When La2Co2AlC (space group Immm) is calculated with r²SCAN, the largest sphere-integrated spin magnetic moment is 0.72 Bohr magnetons.
We ran r2SCAN+U+rVV10 on triclinic MoCaLi2Cl8 (space group P-1) and found that its largest sphere-integrated spin magnetic moment is 1.45 Bohr magnetons.
When monoclinic TcRb2I4Cl2 (space group C2/m) is calculated with r2SCAN+rVV10, the largest sphere-integrated spin magnetic moment is 2.08 Bohr magnetons.
We ran r²SCAN on orthorhombic Ga2Ni3Fe3 (space group Pmmm) and found that its largest sphere-integrated spin magnetic moment is 2.92 Bohr magnetons.